compound, space group, theory, Drude plasma frequency [eV], root mean square (RMS) electron velocity on the Fermi surface [×10⁵ m/s], ρλ [×10⁻¹⁶ Ω m²], minimum plasma frequency [eV], maximum plasma energy ħω_p [eV], product of resistivity and electron mean free path along the most favourable axis [×10⁻¹⁶ Ω m²]
orthorhombic Pd₆PtGa₂ intermetallic, Fmmm, DFT-r2SCAN, 5.57, 6.37, 10.6, 5.19, 5.89, 9.79